First-principles data

r2SCAN predicts that monoclinic B1 Ni8 P2 (#12) has a mean Bader charge on nickel atoms of 0.12 e, a mean Bader charge on boron atoms of -0.25 e and a mean Bader charge on phosphorus atoms of -0.35 e.